Computed values

HfTiCAs in P-3m1; r²SCAN; compression modulus: 179 GPa
RbCaGaF6 in Imma; r²SCAN; computed E_g: 6.91 eV